LaNi4Si (space group Cmmm) by r2SCAN meta-GGA -> plasma energy 3.88 eV, root-mean-square Fermi velocity 3.55 ×10⁵ m/s, resistivity–mean free path product (ρλ) 12.5 ×10⁻¹⁶ Ω m², plasma frequency along the direction where it is lowest 3.25 eV, plasma frequency along the direction where it is highest 4.53 eV, best-axis ρλ 10.0 ×10⁻¹⁶ Ω m²
orthorhombic RbFeF3 (space group Cmmm, No. 65) by r2SCAN+U shifted to the HSE06 gap -> refractive index along the a axis at 589 nm 1.55, n (E ∥ b, λ = 589 nm) 1.54, refractive index for 589 nm light polarised parallel to the c-axis 1.54
triclinic Li2ThSnCl8 (space group P-1, No. 2) by r2SCAN+rVV10 -> splitting of the top two valence bands 1.07 eV
orthorhombic Eu3SbO7 (space group Cmcm, No. 63) by r2SCAN shifted to the HSE06 gap -> refractive index along the a axis at 589 nm 2.14, n (E ∥ b, λ = 589 nm) 2.09, refractive index for 589 nm light polarised parallel to the c-axis 2.07
tetragonal CoPt7 (space group I4/mmm, No. 139), (001) biaxial strain, ε = +1.6% by PBEsol+DMFT -> largest long-lived d-shell local moment in the paramagnetic state 1.788 μ_B, max. instantaneous d moment 1.987 μ_B
La3CoNi (space group C2/m) by r2SCAN meta-GGA -> magnetization 0.040 T, spin polarization at the Fermi level 0.0 %
rhombohedral YMg2Pd4Sn (space group R-3m, No. 166) by r2SCAN meta-GGA -> Y 4d partial density of states at the Fermi level per eV per Y atom 0.49, Pd 4d partial density of states at the Fermi level per eV per Pd atom 0.13, Sn 5s partial density of states at the Fermi level per eV per Sn atom 0.058, Sn 5p partial density of states at the Fermi level per eV per Sn atom 0.33
monoclinic FrAuSiS3 (space group C2/m, No. 12) by r2SCAN+rVV10 -> per-atom electron population of the occupied Au(5d) states 9.6, barycentre of the filled part of the Au 5d band referenced to the valence band edge E_v -2.95 eV, per-atom electron population of the occupied Si(3p) states 2.2, per-atom electron population of the occupied S(3p) states 4.7, barycentre of the filled part of the S 3p band referenced to the valence band edge E_v -2.71 eV
Rb2MnCrS4 (space group Fddd) by r2SCAN+rVV10 -> energy above hull (E_hull) 49 meV atom⁻¹, atomisation energy per atom 3.82 eV per atom, volumetric mass density 3.11 g/cc
tetragonal CaHfCu2 (space group P4/mmm, No. 123) by r2SCAN meta-GGA -> ε_2^inter(0.5 eV) 64, ε_2^inter(0.75 eV) 28, ε_2^inter(1 eV) 21, ε_2^inter(1.25 eV) 14, ε_2^inter(1.5 eV) 10, ε_2^inter(2 eV) 13
tetragonal Zr5Ni2Al (space group I4/mmm, No. 139) by r2SCAN meta-GGA -> bulk modulus 113 GPa
orthorhombic zirconium digermanide (space group Cmcm, No. 63), (131) face by r2SCAN+rVV10 -> WF 4.36 eV